Simulation summary

CaAuGa (Pnma, #62); DFT (r2SCAN); unit cell volume (12 atoms) 254.4 Å³; volume per atom 21.20 Å³
HoRu2B2 (Fddd); DFT (r2SCAN); unit cell volume 564.8 Å³; number of formula units Z 8
Y2Al (Pnma, #62); DFT (r2SCAN); unit cell volume (Z = 4) 321.0 Å³; volume per atom 26.75 Å³
AuSb (P63/mmc, #194); r2SCAN+rVV10; unit cell volume (4 atoms) 93.40 Å³
Cd4HgS2Se3 (Cm, #8); PET-OMAD-S+D3(BJ) (machine-learned potential); unit cell volume 520.6 Å³; number of formula units Z 2
Li10SnP2S12 (P42mc, #105); MACE-MPA-0 (machine-learned potential); unit cell volume (Z = 2) 1012 Å³
Sr2ZnSb2 (Cmc21); DFT (PBEsol); unit cell volume 623.2 Å³; number of atoms in the cell 20
CuCN (P63mc, #186); DFT (r2SCAN); unit cell volume 70.74 Å³; number of formula units Z 2; volume per atom 11.79 Å³
Pd2CdPb (Fm-3m); DFT (r2SCAN); unit cell volume (Z = 4) 295.8 Å³
Cs2(ClO4)I (I-42m, #121); DFT (r2SCAN); unit cell volume 450.4 Å³; number of atoms in the cell 16
Hf5N4 (R-3m, #166); DFT (PBEsol); unit cell volume (hexagonal axes, Z = 3) 340.9 Å³; volume per atom 12.63 Å³
Hf2RhAu3 (P4mm, #99); DFT (PBEsol); unit cell volume 105.3 Å³; number of formula units Z 1
TaWS4 (Cm, #8); PBE+D3(BJ); unit cell volume 214.8 Å³; number of atoms in the cell 12
VTaNbC3 (P4mm, #99); hybrid DFT (HSE06); unit cell volume (Z = 2) 124.4 Å³; volume per atom 10.37 Å³
BN (Fmm2, #42); rev-vdW-DF2; unit cell volume (8 atoms) 71.58 Å³; volume per atom 8.947 Å³
PtBrCl (P21, #4); r2SCAN+D4; unit cell volume (Z = 2) 146.5 Å³
Li5NCl2 (Immm, #71); hybrid DFT (HSE06); unit cell volume 244.7 Å³; number of formula units Z 2
TaSbS5 (I4mm); MACE-MPA-0 (machine-learned potential); unit cell volume (Z = 2) 496.5 Å³
RbB2F7 (C2, #5); DFT (r2SCAN); unit cell volume (20 atoms) 318.6 Å³
BaZn2O3 (Cmc21, #36); r2SCAN+rVV10; unit cell volume 352.8 Å³; number of atoms in the cell 24
LuPdCuIn (P4/nmm, #129); DFT (r2SCAN); unit cell volume 143.5 Å³; number of formula units Z 2
Al2CO (R-3m, #166); MACE-MPA-0 (machine-learned potential); unit cell volume (hexagonal axes, 24 atoms) 247.8 Å³
SrFe2O6 (P-31m); DFT (r2SCAN) (remark: not the ground state); unit cell volume (Z = 1) 110.9 Å³; volume per atom 12.32 Å³
Li3Cl2F (I4/mmm, #139); SevenNet-0+D3(BJ) (machine-learned potential); unit cell volume (Z = 2) 166.6 Å³
cubic perovskite BaNbO3 (Pm-3m); DFT (r2SCAN); unit cell volume (5 atoms) 68.94 Å³
CsY2TlTe4 (P-6m2, #187); WC; unit cell volume (Z = 1) 281.1 Å³; volume per atom 35.14 Å³
Cs2Rh2SeS3 (Cm); MACE-MPA-0 (machine-learned potential); unit cell volume 381.5 Å³; number of formula units Z 2; volume per atom 23.84 Å³
C16H8Cl2N2O2S2 (P-1, #2); r2SCAN+rVV10; unit cell volume 358.4 Å³; number of atoms in the cell 32
MnRu4Si3 (P4/mmm, #123); DFT (PBE); unit cell volume 102.3 Å³; number of atoms in the cell 8
Ba2ScTaO6 (P4/mmm); r2SCAN+D3(BJ)-ATM; unit cell volume (Z = 1) 139.3 Å³
Mo2Ni2Ge3Si (Pm, #6); DFT (PBEsol); unit cell volume 115.7 Å³; number of formula units Z 1
KAuTe2 (P4/mbm, #127); SCAN; unit cell volume (Z = 2) 267.2 Å³